Task: estimate the DFT (r2SCAN) result for tetragonal Mn₂Pd₆Cu (#136).
Answer: elongation of the Wulff shape 1.02, ECS flatness 1, average surface energy of the equilibrium crystal shape 1.59 J/m^2, 5 nm particle formation energy -0.155 eV per atom and ECS sphericity 0.93